Calculated properties

Cs2PtP2 (Cmcm); r2SCAN+rVV10; electron effective mass m*: 0.75 m_e
Cr3Si (Pm-3n); r2SCAN; maximum magnetic moment on an individual atom: 1.01 Bohr magnetons; spontaneous magnetization: 0.00 T; magnitude of the spin polarisation of the Fermi-level density of states: 0.00 %; energetic preference for ferromagnetism over the lowest-lying alternative ordering: -8 meV per magnetic atom
ordered Ga0.2Al0.8 (R-3m); r2SCAN; maximum ρλ over the transport axes: 6.03 ×10⁻¹⁶ Ω m²
BiIn2Se3 (Immm); r2SCAN+rVV10; volumetric mass density: 7.02 g/cm³; energy above the lowest-energy combination of other phases: 121 meV/atom; energy of cohesion: 3.11 eV atom⁻¹; density of states at the Fermi level: 0.32 per eV per atom
MgGa2SnAs4 (I-42m), Ga vacancy, in the growth that favours it most; r2SCAN+rVV10 with HSE06 band edges (remark: further charges may be stable); defect formation energy E^f for a mid-gap Fermi level: 1.93 eV
monoclinic ZrO2 (P21/c); r2SCAN; electron effective mass m*: 1.54 m_e
Cu4HfTe4 (I-42m); r2SCAN+rVV10 shifted to the HSE06 gap; calculated absorption edge offset above Eg: 0.26 eV; direct-transition absorption onset at α = 10 × 10⁴ cm⁻¹: 2.60 eV; direct absorption coefficient at 589 nm: 0.00 per μm; ideal solar conversion efficiency of a 0.5 micron thick PV cell without phonon-assisted absorption: 14.4 %
U3Ga5 (Cmmm); r2SCAN; bulk modulus B0: 122 GPa
Rb2Na2BaBi2 (R-3m); r2SCAN+rVV10; main component Vzz of the EFG tensor at Bi: 1.69 ×10²¹ V/m²; EFG asymmetry (Bi): 0.00; magnitude of CQ(Bi): 17.3 MHz; highest NQR transition frequency for Bi: 2.88 MHz
amorphous Y-Zn-Si-O (cation ratio Y:Zn:Si = 38:36:26); r2SCAN+rVV10 (remark: a learned potential made the glass; this method failed its lab check; its conductivities tend to be low); harmonic (Allen-Feldman) thermal conductivity at 100 K: 0.430 W/(m K); harmonic (Allen-Feldman) thermal conductivity at 150 K: 0.563 W/(m K); harmonic (Allen-Feldman) thermal conductivity at 200 K: 0.649 W/(m K); harmonic (Allen-Feldman) thermal conductivity at 250 K: 0.708 W/(m K); harmonic (Allen-Feldman) thermal conductivity at 400 K: 0.800 W/(m K); harmonic (Allen-Feldman) thermal conductivity at 500 K: 0.829 W/(m K)
kochkarite (PbBi4Te7) (P-3m1); HSE06+D3; magnetic moment per atom: 0.00 μ_B/atom
CoFeAlS4 (P4_122); r2SCAN; average atomic basin volume of cobalt from Bader analysis: 9.3 Å^3; average atomic basin volume of iron from Bader analysis: 13.0 Å^3; average atomic basin volume of aluminum from Bader analysis: 4.6 Å^3; average atomic basin volume of sulfur from Bader analysis: 22.4 Å^3